Calculated properties

HSE06 predicts that Cs2AgCeBr6 in Fm-3m has a highest Ce on-site moment magnitude within atom-centered spheres of 0.99 μB.
HSE06 predicts that VKOF3 in C2/m has a highest V on-site moment magnitude within atom-centered spheres of 0.73 μB and a highest O on-site moment magnitude within atom-centered spheres of 0.11 μB.
HSE06 predicts that PdTlH2F8 in P-1 has a highest Pd on-site moment magnitude within atom-centered spheres of 0.61 μB.
HSE06 predicts that Na2MgNiF6 in P21/c has a highest Ni on-site moment magnitude within atom-centered spheres of 1.77 μB.
HSE06 gives Fe2PaWO8 in I-4m2 a highest Fe on-site moment magnitude within atom-centered spheres of 3.79 μB and a highest O on-site moment magnitude within atom-centered spheres of 0.14 μB.
HSE06 gives MnKRbCl6 in P312 a highest Mn on-site moment magnitude within atom-centered spheres of 3.17 μB.
HSE06 gives WFrCl6 in C2/c a highest W on-site moment magnitude within atom-centered spheres of 0.60 μB.
HSE06 predicts that MnGe2F6 in P21/c has a highest Mn on-site moment magnitude within atom-centered spheres of 4.29 μB.